Within PBEsol+D3(BJ), BSb (P42/mnm) is found to have a mean electron effective mass of 0.35 electron masses.
Within GGA-PBEsol, GaB4As4Sb (I-4) is found to have a mean electron effective mass of 0.30 electron masses.
LaYNpO6 (lanthanum yttrium neptunium oxide) (P-31c) was studied in r²SCAN, where its mean electron effective mass equals 32.00 electron masses.
La3AlTiSe7 (P63) was studied in r2SCAN+rVV10, where its mean electron effective mass equals 2.10 electron masses.
Within r2SCAN+rVV10, C14H8CdN4O4 (P21/c) is found to have a mean electron effective mass of 9.20 electron masses.
Within r²SCAN, BaTaO2N (P4mm) is found to have a mean electron effective mass of 0.53 electron masses.
Within r2SCAN+rVV10, the Sr-Ca-Bi compound SrCa8Bi6 (R-3) is found to have a mean electron effective mass of 0.71 electron masses.
AgNO3 (P21212) was studied in r²SCAN, where its mean electron effective mass equals 2.40 electron masses.
Ba2ScO3Br (P4/nmm) was studied in r²SCAN, where its mean electron effective mass equals 0.77 electron masses.
Within r2SCAN+rVV10, Cs5IBr4 (Immm) is found to have a mean electron effective mass of 0.38 electron masses.
Within r2SCAN+U, Cs2K4Fe2O5 (cesium potassium iron oxide) (C2/m) is found to have a mean electron effective mass of 0.56 electron masses.
Sc3AlSe6 (scandium aluminum selenide) (Cmc21) was studied in r²SCAN, where its mean electron effective mass equals 1.00 electron masses.
RbCaCoH6 (rubidium calcium cobalt hydride) (F-43m) was studied in r²SCAN, where its mean electron effective mass equals 0.98 electron masses.
Within rev-vdW-DF2, Bi2OS2 (P4/nmm) (under biaxial strain of -2.25% in the (001) plane) is found to have a mean electron effective mass of 0.22 electron masses.
Ca3Sc3Sn2TaO14 (P321) was studied in HSE, where its mean electron effective mass equals 0.54 electron masses.
AgInGeS4 (I-4) was studied in GGA-PBEsol, where its mean electron effective mass equals 0.22 electron masses.
NaLiZnTe2 (sodium lithium zinc telluride) (P3m1) was studied in r²SCAN, where its mean electron effective mass equals 0.15 electron masses.
Within TASK, tetragonal perovskite SrZrO3 (at a pressure of 3 GPa) is found to have a mean electron effective mass of 0.69 electron masses.
Within r2SCAN+D3(BJ), C2N2Te2 (P212121) (at 2 GPa) is found to have a mean electron effective mass of 1.44 electron masses.
Within r2SCAN+rVV10, Cs3Bi3SnS8 (cesium bismuth tin sulfide) (R-3m) is found to have a mean electron effective mass of 0.52 electron masses.
Within GGA-PBEsol, LaSiTe3 (P-31m) is found to have a mean electron effective mass of 0.50 electron masses.
Within r2SCAN+D3(BJ)-ATM, CsRbZnSe (cesium rubidium zinc selenide) (F-43m) is found to have a mean electron effective mass of 0.36 electron masses.
CuGe2As3 (Cc) was studied in HISS (remark: doubtful), where its mean electron effective mass equals 0.05 electron masses.
Within r2SCAN+U+rVV10, RbAgCoBr5 (rubidium silver cobalt bromide) (C2/c) is found to have a mean electron effective mass of 1.10 electron masses.
Within r²SCAN, CaAsH (P21/m) is found to have a mean electron effective mass of 0.40 electron masses.
Tl2SnCl6 (thallium tin chloride) (Fm-3m) (under biaxial strain of -0.75% in the (001) plane) was studied in DFT-LDA, where its mean electron effective mass equals 0.35 electron masses.
Ag2CdZn3Al2S8 (P1) was studied in r²SCAN, where its mean electron effective mass equals 0.22 electron masses.
Within HSE06+D3(BJ), ordered GeS0.5Te0.5Se (Cm) is found to have a mean electron effective mass of 0.40 electron masses.
BrF3 (Cmc21) was studied in r2SCAN+rVV10, where its mean electron effective mass equals 2.30 electron masses.
BaCa2O3 (barium calcium oxide) (Immm) was studied in r2SCAN+rVV10 (remark: doubtful), where its mean electron effective mass equals 0.57 electron masses.
Within r²SCAN, Na4Ga3Ge3O12I (P-43n) is found to have a mean electron effective mass of 0.43 electron masses.
CrSiSe3 (R-3) was studied in r2SCAN+rVV10, where its mean electron effective mass equals 1.10 electron masses.